With DFT-r2SCAN, we obtain for the crystalline Ta3YN4–a-HfO2 interface, interfacial oxygen 2 nm⁻² (remark: a learned potential made the glass; this method failed its lab check) an eWF of 3.683 eV. Calculations on the V–a-HfSiO4 interface with DFT-r2SCAN (remark: a learned potential made the glass; this method failed a lab check: effective work function on HfO₂) yield an eWF of 4.165 eV. Calculations on Ca3Ti on amorphous HfO2 with DFT-r2SCAN (remark: a learned potential made the glass; this method failed a lab check: effective work function on HfO₂) yield an eWF of 3.23 eV. With DFT-r2SCAN, we obtain for the Sc3Ir–a-HfO2 interface (remark: a learned potential made the glass; this method failed a lab check: effective work function on HfO₂) an eWF of 3.383 eV. Calculations on the crystalline Nb–a-ZrO2 interface with DFT-r2SCAN (remark: a learned potential made the glass; this method failed its lab check) yield an eWF of 3.579 eV. With DFT-r2SCAN, we obtain for FeRu on amorphous Al2O3 (remark: a learned potential made the glass; this method failed a lab check: effective work function on HfO₂) an eWF of 4.379 eV. Calculations on the crystalline MoAlC2–a-HfO2 interface with DFT-r2SCAN (remark: a learned potential made the glass; this method failed its lab check) yield an eWF of 3.818 eV. With DFT-r2SCAN, we obtain for the CaTa–a-Al2O3 interface (remark: a learned potential made the glass; this method failed a lab check: effective work function on HfO₂) an eWF of 3.246 eV. With DFT-r2SCAN, we obtain for the Ba–a-HfO2 interface (remark: a learned potential made the glass; this method failed a lab check: effective work function on HfO₂) an eWF of 3.30 eV. With DFT-r2SCAN, we obtain for the Zr3Y–a-Al2O3 interface (remark: a learned potential made the glass; this method failed a lab check: effective work function on HfO₂) an eWF of 3.597 eV.